Calculated properties

r²SCAN predicts that amorphous W25O75 (remark: a learned potential made the glass) has a static permittivity relative to vacuum, ε_r(ω → 0) of 15.91 and a high-frequency relative permittivity of 3.56. r²SCAN gives amorphous 72.6HfO2–27.4Ta2O5 (mol%) (remark: a learned potential made the glass) a static k value of 16.618. r²SCAN predicts that amorphous Ge92Si8 oxide (remark: a learned potential made the glass) has a static k value of 5.39. r²SCAN gives amorphous Ge37Te38Se25 (remark: a learned potential made the glass) a static k value of 16.109. r²SCAN gives amorphous 65.5ZnO–13In2O3–21.5WO3 (mol%) (remark: a learned potential made the glass) a static k value of 14.7. r²SCAN gives amorphous Sn71Si29 oxide (remark: a learned potential made the glass) a static k value of 11.074. r²SCAN gives amorphous Si69Mg31 oxynitride with 39% N (remark: a learned potential made the glass) a static k value of 8.026. r²SCAN predicts that amorphous 88HfO2–4.7Al2O3–7.3ZrO2 (mol%) (remark: a learned potential made the glass) has a static k value of 20.253. r²SCAN predicts that amorphous Ge39Ga21Se40 (remark: a learned potential made the glass) has a static k value of 18.997. r²SCAN gives amorphous Ta28.57O71.43 (remark: a learned potential made the glass) a static permittivity relative to vacuum, ε_r(ω → 0) of 22.49 and a high-frequency relative permittivity of 4.44. r²SCAN predicts that amorphous 87Ta2O5–13Nb2O5 (mol%) (remark: a learned potential made the glass) has a static k value of 21.504. r²SCAN gives amorphous Al56Hf44 oxide (remark: a learned potential made the glass) a static k value of 14.472. r²SCAN gives amorphous 81ZnO–19In2O3 (mol%) (remark: a learned potential made the glass) a static k value of 13.8. r²SCAN predicts that amorphous 61.1SnO2–24.3Al2O3–14.6In2O3 (mol%) (remark: a learned potential made the glass) has a static k value of 12.4. r2SCAN+rVV10 gives amorphous Ge24Te44S32 (remark: a learned potential made the glass; the alloy has partly unmixed) an ε_static of 15.0. r²SCAN predicts that amorphous 56.5ZnO–13Ga2O3–16.9SnO2–13.6WO3 (mol%) (remark: a learned potential made the glass) has a static k value of 13.541.